{"formula": "orthorhombic intermetallic La₂Fe₂Ag", "sg": "Cmmm, #65", "xc": "PBEsol+DMFT", "Sommerfeld coefficient γ [mJ/(mol K²)]": 36.845}
{"formula": "MgAg3Zn8", "sg": "P3m1", "xc": "r2SCAN", "energy above the convex hull [meV atom⁻¹]": 3, "cohesive energy per atom [eV atom⁻¹]": 1.92, "density of states at the Fermi energy [per eV per atom]": 0.20, "band-structure Sommerfeld coefficient γ_band [mJ/(mol K²)]": 5.6, "mass density [g/cm^3]": 7.92}
{"formula": "tetragonal intermetallic Co₄PtNi₄ (110)", "sg": "I4/mmm, #139", "case": "15.9 Å thin film", "xc": "PBEsol+DMFT", "Sommerfeld coefficient γ [mJ/(mol K²)]": 339.57}
{"formula": "hexagonal LaAuO₂ (lanthanum gold oxide)", "sg": "P6₃/mmc, #194", "xc": "r2SCAN", "isochoric molar heat capacity at 50 K [J/(mol K)]": 30.8, "isochoric molar heat capacity at 100 K [J/(mol K)]": 50.4, "isochoric molar heat capacity at 200 K [J/(mol K)]": 74.0, "isochoric molar heat capacity at 298 K [J/(mol K)]": 85.2, "isochoric molar heat capacity at 600 K [J/(mol K)]": 95.6, "isochoric molar heat capacity at 1000 K [J/(mol K)]": 98.0}
{"formula": "rhombohedral intermetallic FeCoIr₃", "sg": "R3m, #160", "xc": "r2SCAN", "energy above the convex hull [meV atom⁻¹]": 81, "cohesive energy per atom [eV atom⁻¹]": 6.17, "density of states at the Fermi energy [per eV per atom]": 0.95, "band-structure Sommerfeld coefficient γ_band [mJ/(mol K²)]": 11.25, "mass density [g/cm^3]": 17.27, "formation energy with SOC [eV atom⁻¹]": -0.025}
{"formula": "Cu3PSe2S2", "sg": "Pmn21", "xc": "r2SCAN", "entropy of lattice vibrations at 50 K [J/(mol K)]": 31.2, "entropy of lattice vibrations at 100 K [J/(mol K)]": 91.2, "entropy of lattice vibrations at 200 K [J/(mol K)]": 189.6, "entropy of lattice vibrations at 298 K [J/(mol K)]": 259.2, "entropy of lattice vibrations at 600 K [J/(mol K)]": 392.0, "entropy of lattice vibrations at 1000 K [J/(mol K)]": 492.0}
{"formula": "orthorhombic intermetallic HfZnGa", "sg": "Imma, #74", "xc": "r2SCAN", "energy above the convex hull [meV atom⁻¹]": 50, "cohesive energy per atom [eV atom⁻¹]": 3.97, "density of states at the Fermi energy [per eV per atom]": 0.48, "band-structure Sommerfeld coefficient γ_band [mJ/(mol K²)]": 3.39, "mass density [g/cm^3]": 10.67, "formation energy with SOC [eV atom⁻¹]": -0.407}
{"formula": "monoclinic La₆As₂Te₃Se", "sg": "C2/m, #12", "xc": "r2SCAN+rVV10", "energy above the convex hull [meV atom⁻¹]": 2, "cohesive energy per atom [eV atom⁻¹]": 5.44, "density of states at the Fermi energy [per eV per atom]": 0.42, "band-structure Sommerfeld coefficient γ_band [mJ/(mol K²)]": 11.9, "mass density [g/cm^3]": 6.39, "formation energy with SOC [eV atom⁻¹]": -1.958}